DFT results

Task: estimate the DFT-r2SCAN result for a (100) slab of cubic Al16Co7Ti6 in Fm-3m (terminated by 4 Al, with Ti beneath and, on the other side, terminated by 4 Al, with Ti4Co3 beneath).
Answer: γ_avg 2.19 J m-2 and directionally averaged mean tensile surface stress f 1.2 N/m

Q: What does DFT-HSE06 give for tetragonal BeCdTe2 in P-4m2?
A: The computed lowest direct bandgap is 2.50 eV, the computed band gap with SOC is 2.05 eV and the computed direct band gap with SOC is 2.20 eV.

Task: estimate the DD-RSH-CAM result for Al on Zn's site in CdZn7Se8 in F-43m (site 24g at 0.0 0.25 0.25) (remark: further charges may be stable).
Answer: transition level ε(+/0) measured from the VBM 2.81 eV and transition level ε(+/0) measured down from the CBM 0.02 eV

Task: estimate the EAM (force field) result for CoPd5 in Cmmm.
Answer: bulk modulus 203 GPa

Task: estimate the DFT-r2SCAN result for rhombohedral SnAlGa2 in R-3m.
Answer: real part of the dielectric function at 633 nm -40 and Im(ε) at 633 nm 26

Task: estimate the r2SCAN+rVV10 result for triclinic C12H8I4N2O2Ru in P-1.
Answer: avg. Bader charge (N) -1.31 e, avg. Bader charge (H) 0.09 e, avg. Bader charge (Ru) 0.97 e, avg. Bader charge (C) 0.34 e, avg. Bader charge (O) -1.19 e and avg. Bader charge (I) -0.20 e

Task: estimate the r2SCAN+U result for monoclinic Fe2LaSrO6 in P21/m.
Answer: atomic volume 12 A^3/atom

Task: estimate the r2SCAN+rVV10 result for orthorhombic PuMnTlSe3 in Cmcm.
Answer: energy above the hull (EAH) 34 meV atom⁻¹, atomisation energy per atom 4.14 eV per atom, ρ 7.35 g cm⁻³ and SOC-corrected formation energy -1.165 eV per atom

Task: estimate the DFT-r2SCAN result for HfZrAl in P63/mmc.
Answer: enthalpy of formation -0.3 eV per atom

Task: estimate the DFT-r2SCAN result for V2RuN in P63/mmc.
Answer: perceptual lightness L* 86, CIELAB red-green coordinate a* -1, yellowness (b*) -1 and CIELAB chroma C* 1

Task: estimate the DFT-r2SCAN result for hexagonal Rh3Sc3SiP2 in P-62m.
Answer: modulus of rigidity (G) 81 GPa and modulus of elasticity in tension 209 GPa

Task: estimate the r2SCAN+SOC result for monoclinic Sn6Se2TeS3 in C2 (remark: doubtful: the cell and its end members may not have kept one structure).
Answer: mixing energy relative to Sn3SeTe2 and Sn3SeS2 in the Immm structure 3.911 meV atom⁻¹